Computed values

orthorhombic LiNdTi2O6 (Pmc21, orthorhombic) was studied in DFT-HSE06 (remark: 4f levels left out), where its computed lowest direct bandgap equals 4.81 eV.

Within DFT-HSE06, rhombohedral LiAmS2 (R-3m, rhombohedral) is found to have a computed lowest direct bandgap of 1.96 eV.

Within r²SCAN+rVV10, monoclinic Zr2S5 (C2/m, monoclinic) is found to have a computed lowest direct bandgap of 1.48 eV.

Within DFT-r2SCAN, monoclinic Cs3GaO3 (P21/c, monoclinic) is found to have a computed lowest direct bandgap of 3.15 eV.

Li3Y2MnS6 (P-1) was studied in DFT-HSE06, where its computed lowest direct bandgap equals 1.01 eV.

Within DFT-HSE06, orthorhombic In12Ga4Rh2O15 (Pmn21, orthorhombic) is found to have a computed lowest direct bandgap of 2.46 eV and a computed band gap with SOC of 2.39 eV.

rhombohedral potassium bismuthate (R-3, rhombohedral) was studied in HSEsol, where its computed lowest direct bandgap equals 3.01 eV, its computed band gap with SOC equals 2.91 eV, its crystallographic density D_x equals 5.95 g/cm³ and its energy above the convex hull of competing phases equals -58 meV atom⁻¹. As measured, KBiO3 (phase not stated) has a band gap of 2.04 eV.

monoclinic AuGeAs (C2, monoclinic) was studied in GW (G0W0@HSE06), where its computed lowest direct bandgap equals 0.82 eV, its QP renormalization factor Z_VBM equals 0.79, its QP renormalization factor Z_CBM equals 0.79 and its computed minimum vertical band gap in the presence of SOC equals 0.80 eV.